Computed values

NbW2O6 (P4_2/mnm, No. 136) by r2SCAN+rVV10 → theoretical E_gap 0.0 eV